DFT results

* BaPb2 (P-3m1): r²SCAN unit cell volume (Z = 1) 114.1 Å³
* HfPt2S6 (C2/m): r2SCAN+rVV10 unit cell volume 370.6 Å³, number of atoms in the cell 18, volume per atom 20.59 Å³
* Cu2ScInS4 (P2221): r²SCAN unit cell volume (Z = 2) 336.9 Å³
* NiPt (Pm-3m): PET-OMat-S (machine-learned potential) unit cell volume 26.56 Å³, number of atoms in the cell 2
* Na3Ga2V3O12 (C2/c): r2SCAN+U unit cell volume (80 atoms) 960.8 Å³
* BeZnS2 (I-42d): HSE06 unit cell volume 269.5 Å³, number of formula units Z 4
* CrB-type SrSi (Cmcm): BEEF-vdW unit cell volume 221.7 Å³, number of atoms in the cell 8, volume per atom 27.71 Å³
* InGaAl2N4 (Pmm2): PBEsol unit cell volume (8 atoms) 94.43 Å³
* IrCu3Al8 (C2): PBE unit cell volume (24 atoms) 365.5 Å³
* Ga2Al2BAs5 (R3m): HSE06 unit cell volume (hexagonal axes, Z = 3) 632.8 Å³, volume per atom 21.09 Å³
* Ti2N2O (Cc): PET-OMAD-S (machine-learned potential) unit cell volume (20 atoms) 204.6 Å³, volume per atom 10.23 Å³
* Cu2Al2Te2SeS (P1): LDA unit cell volume 180.2 Å³, number of formula units Z 1